InO₆Sr₂Ta (I4/m, No. 87) was studied in r²SCAN, where its total magnetic moment equals 0.00 μB/formula unit.

Rb3V3O8 (P-3m1) was studied in r²SCAN, where its total magnetic moment equals 0.00 μB/formula unit.

AsMn₅ (Cmmm, No. 65) was studied in r²SCAN, where its total magnetic moment equals 2.98 μB/formula unit.

Within r²SCAN, Nb5VBi (P4/nmm) is found to have a total magnetic moment of 0.00 μB/formula unit.

Within r²SCAN, B₃CsMg₄N₆ (P1̄, No. 2) is found to have a total magnetic moment of 0.00 μB/formula unit.

Within r²SCAN, CoGePt (P2₁/m, No. 11) is found to have a total magnetic moment of 1.43 μB/formula unit.

Al₂CeO₆Y (R32, No. 155) was studied in r2SCAN+U (remark: the magnetic order is undecided), where its total magnetic moment equals 1.0 μB/formula unit.

BeN₃OPSi (P2₁/m, No. 11) was studied in r²SCAN, where its total magnetic moment equals 0.00 μB/formula unit.

Within r²SCAN, Sr2EuAl (P4mm) (remark: another spin order may be lower) is found to have a total magnetic moment of 7.53 μB/formula unit.

As₂CaSn (I4̄2d, No. 122) was studied in GGA-PBE, where its total magnetic moment equals 0.00 μB/formula unit.

Within r2SCAN+U, Ac₄Mn₃NiO₁₂ (C2/m, No. 12) is found to have a total magnetic moment of 13.0 μB/formula unit.

Within GGA-PBE, B₂Fe₃Ni (Fmm2, No. 42) is found to have a total magnetic moment of 5.98 μB/formula unit.

Within r²SCAN, MoN₄Ti₂ (Cmmm, No. 65) is found to have a total magnetic moment of 0.00 μB/formula unit.

Within r2SCAN+rVV10, CO₂ (Cmce, No. 64) is found to have a total magnetic moment of 0.00 μB/formula unit.

Within r²SCAN, AsCa₂MoO₁₂PTh (I4₁md, No. 109) is found to have a total magnetic moment of 0.00 μB/formula unit.

Within r2SCAN+rVV10, LaSc₃Te₆ (P2₁/m, No. 11) is found to have a total magnetic moment of 0.00 μB/formula unit.

Cu₂Mg (Fd3̄m, No. 227) was studied in r²SCAN, where its total magnetic moment equals 0.00 μB/formula unit.

Fe₂Hf₂In (P4/mbm, No. 127) was studied in r²SCAN, where its total magnetic moment equals 3.44 μB/formula unit.

Within r²SCAN, ClFe₂Th₂ (P6₃/mmc, No. 194) (remark: the magnetic order is undecided) is found to have a total magnetic moment of 0.00 μB/formula unit.

Within r²SCAN, orthorhombic perovskite MoO₃Sr (Imma, No. 74) is found to have a total magnetic moment of 0.00 μB/formula unit.

CuO₃Sn (R3̄, No. 148) was studied in GGA-PBE (remark: not the ground state), where its total magnetic moment equals 0.00 μB/formula unit.

Within r²SCAN, OsSbTe (P2₁/c, No. 14) is found to have a total magnetic moment of 0.00 μB/formula unit.

CdLi₂S₄Si (I4̄, No. 82) was studied in HSE, where its total magnetic moment equals 0.00 μB/formula unit.

Within r²SCAN, N₃₂Nb₃₁Rh (Pm3̄m, No. 221) is found to have a total magnetic moment of 0.00 μB/formula unit.

Within GGA-PBE, AsF₆Li (Fm3̄m, No. 225) is found to have a total magnetic moment of 0.00 μB/formula unit.

Ca₈GeNi₁₆Si₃Y₂ (P2₁/c, No. 14) was studied in r²SCAN, where its total magnetic moment equals 0.00 μB/formula unit.

Be₃Hf₂O₇ (P4̄2₁m, No. 113) was studied in r²SCAN, where its total magnetic moment equals 0.00 μB/formula unit.

BrCe₂ClSe₂ (P4̄m2, No. 115) was studied in GGA-PBEsol (remark: another spin order may be lower), where its total magnetic moment equals 1.93 μB/formula unit.

Within r2SCAN+U, MoO₃ (P4̄2₁c, No. 114) is found to have a total magnetic moment of 0.00 μB/formula unit.

Within r²SCAN, AlGe5 (Cmcm) is found to have a total magnetic moment of 0.00 μB/formula unit.

Within SOGGA, Gd₂O₂Sb (I4/mmm, No. 139) (remark: other calculations of this phase find no net moment) is found to have a total magnetic moment of 13.96 μB/formula unit.

Within r²SCAN, Ga₂La₄Sn₅ (P2/m, No. 10) is found to have a total magnetic moment of 0.00 μB/formula unit.